DFT results

We ran r2SCAN on Zn$_3$Mg$_2$STe$_4$ (space group R3m) (+0.5% (11-20) biaxial strain) and found that its out-of-plane strain normal to (11-20) is -0.364 %.
When ZnTe (space group P6422) (-1.2% biaxial strain in the (11-20) plane) is calculated with HSE06, the out-of-plane strain normal to (11-20) is 0.926 %.
When ordered Sn$_{0.5}$Ge$_{0.25}$Si$_{0.25}$ (space group P3m1) (+1.5% (11-20) biaxial strain) is calculated with r2SCAN, the out-of-plane strain normal to (11-20) is -1.065 %.